First-principles data

With r²SCAN+rVV10, we obtain for Y6GeAs2Te3 (C2/m) an Y 4d partial density of states at the Fermi level per eV per Y atom of 0.55, a Ge 4s partial density of states at the Fermi level per eV per Ge atom of 0.003, a Ge 4p partial density of states at the Fermi level per eV per Ge atom of 0.097, an As 4s partial density of states at the Fermi level per eV per As atom of 0.003, an As 4p partial density of states at the Fermi level per eV per As atom of 0.059 and a Te 5s partial density of states at the Fermi level per eV per Te atom of 0.003.